Computed values

Compound & Space group & Case & Theory & Remark & Result \\
\hline
Nb$_{2}$RhSi$_{2}$ & No. 127 & - & r²SCAN & - & ħω_p (intraband, unscreened) 2.90 eV; energy of the lowest-lying plasmon 20.69 eV; α$_{s}$ (opaque sample) 44 %; luminous transmittance of a 10 nm thick film 20 %; energy width ΔE of the hyperbolic window 0.00 eV; mean imaginary dielectric constant ε₂ due to interband transitions at wavelengths of 800 to 2500 nm 36 \\
DyHoMgS4 & Imma & - & r²SCAN & 4f levels left out & hull distance 8 meV per atom; mass density 4.65 g/cc \\
Ba$_{2}$LaTaO$_{6}$ & No. 12 & V$_{\mathrm{O}}$ center, 8j site at (0.04, 0.27, 0.31) & r2SCAN with HSE06 band edges & further charges may be stable & number of singly occupied orbitals in the +2 charge state 0.00; number of singly occupied orbitals in the +1 charge state 1; number of singly occupied orbitals in the 0 charge state 0.00 \\
SrCuF$_{4}$ & No. 140 & - & r²SCAN & - & largest local spin magnetic moment μ$_{spin}$ 0.774 μ_B \\
Rb$_{3}$HCl$_{2}$ & No. 164 & - & r2SCAN+rVV10 & - & Rb–H nearest-neighbor distance 3.06 Å; Rb–Cl nearest-neighbor distance 3.25 Å \\
Ba$_{2}$MgAl & No. 44 & - & r²SCAN & - & on-site magnetic moment m_Al -0.05 μ_B \\
BaMg2Se3 & Immm & - & GW (G0W0 from r2SCAN) & - & theoretical band gap 2.96 eV \\
cesium silver bismuth chloride double perovskite & - & - & r2SCANh & - & ΔH$_{f}$ -1.60 eV atom⁻¹ \\
Zr$_{2}$CrIr & No. 65 & - & MS1 & - & DOS within ~0.4 eV of E$_{F}$ 0.689 states/eV per atom; spin polarization near the Fermi level -53.87 %; largest local spin magnetic moment μ$_{spin}$ 1.638 μ_B \\
CaP$_{4}$ & No. 14 & - & r²SCAN & - & K$_{0}$ 53 GPa \\
Sr$_{2}$NbN$_{3}$(001) & No. 15 & top layer N, then Sr & r²SCAN & - & surface energy per unit area 0.97 J m-2 \\
La$_{3}$YO$_{6}$(110) & No. 206 & top layer LaO$_{2}$, then Y$_{2}$O$_{2}$, from the bulk band edges & r²SCAN & - & surface electron affinity 1.29 eV \\
Hf$_{2}$TiNi$_{4}$As$_{4}$ & No. 6 & - & r²SCAN & metallic, and in good metals electrons carry most of the heat & Pugh's ratio B/G 2.01; v$_{l}$ 5.19 km/s; sound velocity v$_{T}$ (shear mode) 2.84 km/s; mean sound velocity v$_{m}$ 3.16 km/s; Debye temperature θ$_{D}$ 379 K; theoretical minimum κ$_{L}$ 0.98 W/(m·K) \\
Ca$_{2}$AuGeSi$_{2}$ & No. 69 & - & r²SCAN & - & ε″ (interband, 0.5 eV) 14; ε″ (interband, 0.75 eV) 22; ε″ (interband, 1 eV) 17; ε″ (interband, 1.25 eV) 8.9; ε″ (interband, 1.5 eV) 8.7; ε″ (interband, 2 eV) 16 \\
TaVNi & Amm2 & - & r²SCAN & - & ħω_p (intraband, unscreened) 2.02 eV; minimum Drude plasma frequency over polarization directions 1.68 eV; energy of the lowest-lying plasmon 20.49 eV; −ε$_{1}$/ε$_{2}$ at 633 nm 0.11; α$_{s}$ (opaque sample) 36 %; luminous transmittance of a 10 nm thick film 16 % \\
bixbyite In2O3 & Ia-3 & F on O's site next to Mg on In's site & r²SCAN & - & lowest total energy found for defects 4.01 Å apart minus that of the nearest pair in the 0 charge state 0.36 eV; lowest total energy found for defects 4.11 Å apart minus that of the nearest pair in the 0 charge state 0.34 eV; lowest total energy found for defects 4.55 Å apart minus that of the nearest pair in the 0 charge state 0.32 eV \\